| Formula | Space group | Method | Remark | Result |
|---|---|---|---|---|
| a-Si<sub>0.17</sub>Se<sub>0.83</sub> | - | r2SCAN+rVV10 | a learned potential made the glass | mass per unit volume 3.763 g/cm^3; Young's modulus of elasticity 11.721 GPa; mean number of nearest neighbours 2.340; bond length averaged over all bonds 2.319 Å; formation energy per atom -0.165 eV/atom |
| Cs2Mg2BiSb | P4mm | r2SCAN + SOC | - | valence-band spin splitting Δ<sub>v</sub> 0.00 meV; conduction-band spin splitting Δ<sub>c</sub> 0.00 meV |